* MoN (space group P63/mmc), dilute Pt solute: r2SCAN meta-GGA (remark: it replaces Mo; with a chemical potential of 0.0 eV for the replaced atom) enthalpy of dissolution of the solute from its elemental form 3.32 eV
* face-centered cubic palladium, single silver impurity atom: r2SCAN meta-GGA (remark: it replaces Pd) enthalpy of dissolution of the solute from its elemental form -0.04 eV, solution energy referenced to the solute chemical potential at saturation 0.11 eV, solute relaxation volume 1.9 Å³ per solute atom
* Nb3Se4 (space group P63/m), single manganese impurity atom: r2SCAN meta-GGA (remark: it replaces Nb; with a chemical potential of -0.83 eV for the replaced atom) enthalpy of dissolution of the solute from its elemental form 0.04 eV
* B6Ta5 (space group Cmmm), single phosphorus impurity atom: r2SCAN meta-GGA (remark: it replaces B; with a chemical potential of -0.49 eV for the replaced atom) enthalpy of dissolution of the solute from its elemental form 1.28 eV
* AlB2-type manganese diboride, single aluminum impurity atom: r2SCAN meta-GGA (remark: it replaces Mn; with a chemical potential of -0.86 eV for the replaced atom) enthalpy of dissolution of the solute from its elemental form 0.68 eV
* Ti3AlC2 (space group P63/mmc), dilute Cu solute: r2SCAN meta-GGA (remark: it replaces Al; with a chemical potential of -0.78 eV for the replaced atom) enthalpy of dissolution of the solute from its elemental form 0.75 eV
* MoW7 (space group Im-3m), single copper impurity atom: r2SCAN meta-GGA (remark: it replaces W; with a chemical potential of 0.0 eV for the replaced atom) enthalpy of dissolution of the solute from its elemental form 1.46 eV
* AlTi3N4 (space group Pm-3m), dilute Bi solute: r2SCAN meta-GGA (remark: it replaces Al; with a chemical potential of -2.23 eV for the replaced atom) enthalpy of dissolution of the solute from its elemental form 3.17 eV
* L12 AgPt3 (space group Pm-3m), single tin impurity atom: r2SCAN meta-GGA (remark: it replaces Ag; with a chemical potential of -0.16 eV for the replaced atom) enthalpy of dissolution of the solute from its elemental form -1.54 eV
* L10 CoPt (space group P4/mmm), dilute Si solute: r2SCAN meta-GGA (remark: it replaces Co; with a chemical potential of -0.1 eV for the replaced atom) enthalpy of dissolution of the solute from its elemental form -1.23 eV
* cubic titanium trialuminide, single indium impurity atom: r2SCAN meta-GGA (remark: it replaces Al; with a chemical potential of -0.22 eV for the replaced atom) enthalpy of dissolution of the solute from its elemental form 0.63 eV
* Pd2Sb2Sr (space group P4/nmm), single tellurium impurity atom: r2SCAN meta-GGA (remark: it replaces Sb; with a chemical potential of -0.63 eV for the replaced atom) enthalpy of dissolution of the solute from its elemental form -0.93 eV
* Sb8Te9 (space group R-3m), single molybdenum impurity atom: r2SCAN+rVV10 (remark: it replaces Sb; with a chemical potential of -0.02 eV for the replaced atom) enthalpy of dissolution of the solute from its elemental form 0.36 eV
* Hf2Ga (space group I4/mcm), dilute Al solute: r2SCAN meta-GGA (remark: it replaces Ga; with a chemical potential of -1.4 eV for the replaced atom) enthalpy of dissolution of the solute from its elemental form -0.93 eV